With DFT (r2SCAN), we obtain for TaO (Pm-3m, no. 221) a total magnetic moment of 0.00 μB per formula unit.
With DFT (r2SCAN), we obtain for WNa3N3 (Cmc2_1, no. 36) a total magnetic moment of 0.00 μB per formula unit.
With r²SCAN+rVV10, we obtain for Nb2Se (P4/nmm) a total magnetic moment of 0.00 μB per formula unit.
With DFT (r2SCAN), we obtain for Pd5CrAs (P4/mmm, no. 123) a total magnetic moment of 0.00 μB per formula unit.
Calculations on InNi2Se3 (R-3m, no. 166) with DFT (PBE) yield a total magnetic moment of 0.00 μB per formula unit.
Calculations on TiGe (Pnma, no. 62) with DFT (r2SCAN) yield a total magnetic moment of 0.00 μB per formula unit.
Calculations on Mn2Pb7Si6O21 (R3c, no. 161) with DFT (r2SCAN) yield a total magnetic moment of 0.00 μB per formula unit.
Calculations on SiTe3 (Pna2_1, no. 33) with DFT (r2SCAN) yield a total magnetic moment of 0.00 μB per formula unit.